formula  symmetry  functional  remark  energy relative to the composition-weighted average of ZrS and ZrSe in their P4/nmm forms [meV per atom]
ordered ZrSe0.5S0.5  No. 74  LAK  doubtful: it includes the strain energy of another functional's geometry  25.07